r2SCAN with HSE06 band edges run on SrGa2Ge2O8 in P21/c, Ge vacancy, site 4e at 0.44 0.7 0.06, in the growth that favours it most (remark: further charges may be stable) finished: energy of formation for net charge +3 with the electron chemical potential at the VBM = 2.06 eV, energy of formation for net charge +2 with the electron chemical potential at the VBM = 2.98 eV, energy of formation for net charge +1 with the electron chemical potential at the VBM = 3.95 eV, energy of formation for net charge 0 with the electron chemical potential at the VBM = 5.88 eV, energy of formation for net charge -1 with the electron chemical potential at the VBM = 9.14 eV
r2SCAN with HSE06 band edges run on NiAs-type barium oxide, N on the O site, in the growth that favours it most finished: energy of formation for net charge 0 with the electron chemical potential at the VBM = 1.34 eV, energy of formation for net charge -1 with the electron chemical potential at the VBM = 3.47 eV
r2SCAN+rVV10 with HSE06 band edges run on Cd2SeS in P3m1, In on Cd's site, site 1b at 1/3 2/3 0.48, in the growth that favours it most finished: energy of formation for net charge +1 with the electron chemical potential at the VBM = -1.37 eV, energy of formation for net charge 0 with the electron chemical potential at the VBM = 0.34 eV
r2SCAN with HSE06 band edges run on lithium tantalum oxide Li8Ta2O9 in No. 2, H in an interstitial position, in the growth that favours it most finished: energy of formation for net charge +1 with the electron chemical potential at the VBM = -1.97 eV, energy of formation for net charge -1 with the electron chemical potential at the VBM = 4.91 eV
r2SCAN+rVV10 with HSE06 band edges run on BaPtCl6 in C2/c, Cl vacancy, site 8f at 0.02 0.19 0.95, in equilibrium with the phases into which the crystal would decompose finished: energy of formation for net charge +1 with the electron chemical potential at the VBM = -0.10 eV, energy of formation for net charge 0 with the electron chemical potential at the VBM = 1.00 eV, energy of formation for net charge -1 with the electron chemical potential at the VBM = 3.61 eV
r2SCAN with HSE06 band edges run on MgCd7O8 in P3m1, Mg vacancy, in the growth that favours it most (remark: further charges may be stable) finished: energy of formation for net charge +4 with the electron chemical potential at the VBM = 3.39 eV, energy of formation for net charge +3 with the electron chemical potential at the VBM = 3.02 eV, energy of formation for net charge +2 with the electron chemical potential at the VBM = 3.08 eV, energy of formation for net charge +1 with the electron chemical potential at the VBM = 3.85 eV, energy of formation for net charge 0 with the electron chemical potential at the VBM = 4.61 eV, energy of formation for net charge -1 with the electron chemical potential at the VBM = 5.40 eV
r2SCAN with HSE06 band edges run on BeCN2 in No. 119, N vacancy, in equilibrium with the phases into which the crystal would decompose finished: energy of formation for net charge +1 with the electron chemical potential at the VBM = 0.58 eV, energy of formation for net charge 0 with the electron chemical potential at the VBM = 3.96 eV, energy of formation for net charge -1 with the electron chemical potential at the VBM = 7.95 eV, energy of formation for net charge -2 with the electron chemical potential at the VBM = 11.45 eV, energy of formation for net charge -3 with the electron chemical potential at the VBM = 16.28 eV
r2SCAN+rVV10 with HSE06 band edges run on In2SeTe3Zn in No. 1, Tb on the In site, site 1a at 0.48 0.52 1.0, in the growth that favours it most finished: energy of formation for net charge 0 with the electron chemical potential at the VBM = 1.86 eV, energy of formation for net charge -1 with the electron chemical potential at the VBM = 4.01 eV
r2SCAN with HSE06 band edges run on X2-lutetium oxyorthosilicate in No. 15, H in an interstitial position, in the growth that favours it most finished: energy of formation for net charge +1 with the electron chemical potential at the VBM = -1.97 eV, energy of formation for net charge -1 with the electron chemical potential at the VBM = 6.07 eV
r2SCAN+rVV10 with HSE06 band edges run on magnesium cadmium selenide Mg2CdSe3 in No. 9, Mg vacancy, site 4a at 0 0.08 0, in the growth that favours it most finished: energy of formation for net charge +4 with the electron chemical potential at the VBM = 1.92 eV, energy of formation for net charge +3 with the electron chemical potential at the VBM = 1.23 eV, energy of formation for net charge +2 with the electron chemical potential at the VBM = 1.12 eV, energy of formation for net charge 0 with the electron chemical potential at the VBM = 2.70 eV, energy of formation for net charge -1 with the electron chemical potential at the VBM = 3.25 eV, energy of formation for net charge -2 with the electron chemical potential at the VBM = 5.03 eV
r2SCAN with HSE06 band edges run on hafnium silicate in No. 141, P in an interstitial position, in the growth that favours it most (remark: further charges may be stable) finished: energy of formation for net charge +4 with the electron chemical potential at the VBM = -6.11 eV, energy of formation for net charge +3 with the electron chemical potential at the VBM = -3.87 eV, energy of formation for net charge 0 with the electron chemical potential at the VBM = 7.78 eV, energy of formation for net charge -1 with the electron chemical potential at the VBM = 11.74 eV
r2SCAN+rVV10 with HSE06 band edges run on tin(II) telluride in No. 62, Nd on the Sn site, in the growth that favours it most finished: energy of formation for net charge +1 with the electron chemical potential at the VBM = 0.14 eV, energy of formation for net charge 0 with the electron chemical potential at the VBM = 0.60 eV
r2SCAN with HSE06 band edges run on cadmium beryllium sulfide CdBeS2 in No. 33, interstitial Be, in the growth that favours it most finished: energy of formation for net charge +2 with the electron chemical potential at the VBM = -1.17 eV, energy of formation for net charge +1 with the electron chemical potential at the VBM = 1.16 eV, energy of formation for net charge 0 with the electron chemical potential at the VBM = 4.05 eV, energy of formation for net charge -1 with the electron chemical potential at the VBM = 7.31 eV, energy of formation for net charge -2 with the electron chemical potential at the VBM = 10.91 eV
r2SCAN with HSE06 band edges run on AsCdPSi in No. 24, Ce on the Cd site, in the growth that favours it most finished: energy of formation for net charge +2 with the electron chemical potential at the VBM = 1.13 eV, energy of formation for net charge +1 with the electron chemical potential at the VBM = 1.06 eV
r2SCAN with HSE06 band edges run on cotunnite-type CaH2 in Pnma, interstitial Cu, in the growth that favours it most finished: energy of formation for net charge +3 with the electron chemical potential at the VBM = -1.91 eV, energy of formation for net charge +2 with the electron chemical potential at the VBM = -1.60 eV, energy of formation for net charge +1 with the electron chemical potential at the VBM = -0.77 eV, energy of formation for net charge 0 with the electron chemical potential at the VBM = 3.05 eV, energy of formation for net charge -1 with the electron chemical potential at the VBM = 6.27 eV
r2SCAN with HSE06 band edges run on Mg6S5Se in No. 12, N on the Se site, in the growth that favours it most (remark: further charges may be stable) finished: energy of formation for net charge 0 with the electron chemical potential at the VBM = 2.27 eV, energy of formation for net charge -1 with the electron chemical potential at the VBM = 2.86 eV
r2SCAN+rVV10 with HSE06 band edges run on P-phase copper(I) tetrathiomolybdate, Mo vacancy, in the growth that favours it most finished: energy of formation for net charge +1 with the electron chemical potential at the VBM = 1.65 eV, energy of formation for net charge 0 with the electron chemical potential at the VBM = 1.95 eV, energy of formation for net charge -1 with the electron chemical potential at the VBM = 3.61 eV, energy of formation for net charge -2 with the electron chemical potential at the VBM = 5.83 eV
r2SCAN with HSE06 band edges run on B2InO6Sc in No. 148, Zr on the Sc site, in the growth that favours it most (remark: further charges may be stable) finished: energy of formation for net charge +1 with the electron chemical potential at the VBM = -3.14 eV
r2SCAN with HSE06 band edges run on cobalt diphosphide in No. 14, Ge on the P site, site 4e at 0.34 0.63 0.13, in the growth that favours it most finished: energy of formation for net charge 0 with the electron chemical potential at the VBM = 1.09 eV, energy of formation for net charge -1 with the electron chemical potential at the VBM = 1.10 eV
r2SCAN with HSE06 band edges run on corundum-type gallium(III) oxide, Li in an interstitial position, in the growth that favours it most finished: energy of formation for net charge +1 with the electron chemical potential at the VBM = -1.55 eV, energy of formation for net charge 0 with the electron chemical potential at the VBM = 3.06 eV
r2SCAN with HSE06 band edges run on Ca3SbBO3 in P63/mmc, Be on B's site, in the growth that favours it most (remark: further charges may be stable) finished: energy of formation for net charge 0 with the electron chemical potential at the VBM = 1.44 eV, energy of formation for net charge -1 with the electron chemical potential at the VBM = 1.91 eV
r2SCAN with HSE06 band edges run on As4Be2GeSn in No. 82, Fe on the Sn site, in the growth that favours it most (remark: further charges may be stable) finished: energy of formation for net charge -1 with the electron chemical potential at the VBM = 1.53 eV, energy of formation for net charge -2 with the electron chemical potential at the VBM = 2.55 eV, energy of formation for net charge -3 with the electron chemical potential at the VBM = 4.39 eV
r2SCAN with HSE06 band edges run on BaCl2·H2O in No. 62, K on the Ba site, in the growth that favours it most (remark: further charges may be stable) finished: energy of formation for net charge 0 with the electron chemical potential at the VBM = 1.34 eV, energy of formation for net charge -1 with the electron chemical potential at the VBM = 2.93 eV
r2SCAN with HSE06 band edges run on indium tungsten oxide In6WO12 in No. 148, F on the O site, site 18f at 0.02 0.18 0.88, in the growth that favours it most (remark: further charges may be stable) finished: energy of formation for net charge +1 with the electron chemical potential at the VBM = -3.03 eV, energy of formation for net charge 0 with the electron chemical potential at the VBM = 0.47 eV
r2SCAN with HSE06 band edges run on hafnium disulfide in No. 227, O on the S site, in the growth that favours it most finished: energy of formation for net charge +2 with the electron chemical potential at the VBM = 1.42 eV, energy of formation for net charge 0 with the electron chemical potential at the VBM = 0.60 eV
r2SCAN with HSE06 band edges run on F2Ge2Ho3LiO8 in No. 15, F vacancy, in the growth that favours it most (remark: further charges may be stable) finished: energy of formation for net charge +1 with the electron chemical potential at the VBM = -2.52 eV, energy of formation for net charge 0 with the electron chemical potential at the VBM = 2.38 eV, energy of formation for net charge -1 with the electron chemical potential at the VBM = 8.17 eV
r2SCAN with HSE06 band edges run on mercury beryllium sulfide HgBeS2 in No. 33, Hg vacancy, in the growth that favours it most (remark: further charges may be stable) finished: energy of formation for net charge +4 with the electron chemical potential at the VBM = 0.56 eV, energy of formation for net charge +2 with the electron chemical potential at the VBM = 0.56 eV, energy of formation for net charge 0 with the electron chemical potential at the VBM = 2.16 eV, energy of formation for net charge -1 with the electron chemical potential at the VBM = 2.89 eV, energy of formation for net charge -2 with the electron chemical potential at the VBM = 3.68 eV
r2SCAN with HSE06 band edges run on barium hafnium fluoride Ba3HfF10 in No. 63, antisite Hf on the Ba sublattice, site 4c at 0 0.11 0.25, in the growth that favours it most finished: energy of formation for net charge +2 with the electron chemical potential at the VBM = -11.71 eV, energy of formation for net charge +1 with the electron chemical potential at the VBM = -4.05 eV, energy of formation for net charge 0 with the electron chemical potential at the VBM = 2.88 eV, energy of formation for net charge -1 with the electron chemical potential at the VBM = 10.99 eV, energy of formation for net charge -2 with the electron chemical potential at the VBM = 19.60 eV
r2SCAN with HSE06 band edges run on c-Zr3N4 in I-43d, Al on Zr's site, in equilibrium with the phases into which the crystal would decompose finished: energy of formation for net charge +1 with the electron chemical potential at the VBM = 2.81 eV, energy of formation for net charge -1 with the electron chemical potential at the VBM = 3.19 eV
r2SCAN with HSE06 band edges run on zinc selenide, Fe on the Zn site, in the growth that favours it most finished: energy of formation for net charge +1 with the electron chemical potential at the VBM = -0.42 eV, energy of formation for net charge 0 with the electron chemical potential at the VBM = 0.34 eV, energy of formation for net charge -1 with the electron chemical potential at the VBM = 2.71 eV
r2SCAN with HSE06 band edges run on Sr2RhTaO6 in I4/m, interstitial H, in the growth that favours it most finished: energy of formation for net charge +1 with the electron chemical potential at the VBM = -0.10 eV, energy of formation for net charge 0 with the electron chemical potential at the VBM = 2.34 eV, energy of formation for net charge -1 with the electron chemical potential at the VBM = 5.18 eV
r2SCAN with HSE06 band edges run on magnesium aluminum oxide Mg3Al14O24 in No. 8, Be on the Al site, site 2a at 0.67 0 0.67, in the growth that favours it most (remark: further charges may be stable) finished: energy of formation for net charge 0 with the electron chemical potential at the VBM = 1.55 eV, energy of formation for net charge -1 with the electron chemical potential at the VBM = 3.49 eV